| compound | symmetry | functional | remark | result |
|---|---|---|---|---|
| monoclinic CaSe2 | C2/c | MACE-MPA-0 (machine-learned potential) | doubtful | unit-cell volume (12 atoms) 314.0 Å³; volume per atom 26.17 Å³ |
| cubic CSi7 | P-43m | TPSS | - | conventional cell volume (8 atoms) 138.9 Å³ |
| trigonal Au2Pt3 | P-3m1 | SevenNet-l3i5 (machine-learned potential) | - | unit cell volume (5 atoms) 83.56 Å³ |
| MnPd3 | P63/mmc | DFT-r2SCAN | - | cell volume (8 atoms) 119.8 Å³ |
| cubic PdZr3Cu4 | Im-3m | DFT-PBEsol | - | unit-cell volume (Z = 2) 252.8 Å³ |
| cubic PdYLiSi | F-43m | SevenNet-0 (machine-learned potential) | - | unit-cell volume 271.5 Å³; number of formula units Z 4 |
| orthorhombic Sn2Si3 | Imm2 | HISS | - | unit cell volume 502.1 Å³; number of formula units Z 4 |
| hexagonal Bi2GaBa6 | P-62m | PET-MAD-S 1.6 (machine-learned potential) | - | cell volume 391.2 Å³; number of atoms in the cell 9; volume per atom 43.46 Å³ |
| trigonal In2Ga2YLa | P-3m1 | PET-OMAD-S (machine-learned potential) | - | cell volume V (Z = 1) 144.0 Å³; volume per atom 23.99 Å³ |
| Ag3ZnIn3 | R-3 | DFT-r2SCAN | - | volume of the unit cell (hexagonal axes) 900.9 Å³; number of atoms in the cell 42 |
| cubic SnCu3 | Pm-3m | DFT-r2SCAN | - | cell volume V 56.07 Å³; number of formula units Z 1 |
| tetragonal Li7AsF4 | I4/mmm | DFT-HSE06 | - | cell volume (24 atoms) 256.1 Å³ |
| tetragonal cadmium sulfide | P4_2/mnm | r2SCAN+rVV10 | - | unit cell volume 210.2 Å³; number of atoms in the cell 8; volume per atom 26.27 Å³ |
| rhombohedral gallium oxide | R3m | DFT-PBEsol | - | cell volume V (hexagonal axes, Z = 3) 154.2 Å³ |
| tetragonal niobium monoboride | I4/mmm | PET-OMat-S (machine-learned potential) | - | unit cell volume (Z = 2) 49.45 Å³ |
| CaGa5 | F-43m | PBE+D4 | - | volume of the unit cell 474.2 Å³; number of formula units Z 4; volume per atom 19.76 Å³ |
| orthorhombic iron oxychloride | Pmmn | r2SCAN+U+rVV10 | - | volume of the conventional unit cell (6 atoms) 98.46 Å³ |
| LiScTe2 | R-3m | r2SCAN+rVV10 | - | unit cell volume (hexagonal axes) 309.1 Å³; number of atoms in the cell 12 |
| orthorhombic RhAuGeSe4 | Imma | DFT-HSE06 | - | volume of the unit cell (Z = 4) 600.5 Å³ |
| hcp hafnium | P6_3/mmc | AM05 | - | cell volume V (2 atoms) 43.20 Å³; volume per atom 21.60 Å³ |
| monoclinic CoKS2 | C2/c | r2SCAN+rVV10 | - | cell volume V 368.6 Å³; number of atoms in the cell 16 |
| monoclinic SnWZrS6 | Cm | r2SCAN+D3(BJ) | - | cell volume V (18 atoms) 383.0 Å³; volume per atom 21.28 Å³ |
| tetragonal Zn2RuZr | P4/mmm | DFT-r2SCAN | - | volume of the unit cell (Z = 1) 62.81 Å³ |
| tetragonal Ga4Al2P3Bi3 | P-4m2 | SevenNet-0 (machine-learned potential) | doubtful: it relaxed to a cell whose proportions differ from the given one's by over 8% | conventional cell volume 317.8 Å³; number of atoms in the cell 12 |